rev-vdW-DF2 gives WReTe₄ (P6̄m2, no. 187) a unit cell volume (Z = 1) of 154.2 Å³. non-SCC DFTB (tight binding) gives SiO₂ (C2/c, no. 15) a unit cell volume of 333.6 Å³ and a number of formula units Z of 8. r²SCAN gives Nb₂S₃ (P2₁/m, no. 11) a volume of the unit cell of 182.0 Å³, a number of formula units Z of 2 and a volume per atom of 18.20 Å³. r²SCAN predicts that Ba2Au3Zn (Fmmm) has a conventional cell volume (Z = 8) of 1354 Å³. GGA-PBEsol gives CdHfF6 (P-3) a conventional cell volume (Z = 3) of 383.4 Å³. r²SCAN predicts that YPd₄AgHg (Cmmm, no. 65) has a volume of the conventional unit cell (Z = 4) of 489.2 Å³. GGA-PBEsol gives Sc2InN3 (C2/m) a cell volume (Z = 4) of 279.7 Å³. GGA-PBEsol predicts that Sr₂ZrNbO₆ (C2/m, no. 12) has a unit cell volume (20 atoms) of 266.1 Å³. SCAN+rVV10 predicts that HfRuFeGe (F-43m) has a volume of the conventional unit cell of 221.5 Å³ and a number of formula units Z of 4. PET-OMAD-S (machine-learned potential) gives rock-salt InN (Fm3̄m, no. 225) a unit cell volume of 100.6 Å³ and a number of atoms in the cell of 8. r²SCAN predicts that Y₄Ga₂O₉ (P2₁/c, no. 14) has a cell volume V (60 atoms) of 841.2 Å³. MACE-MPA-0 (machine-learned potential) predicts that InGaN2 (P3m1) has a conventional cell volume (4 atoms) of 55.32 Å³ and a volume per atom of 13.83 Å³.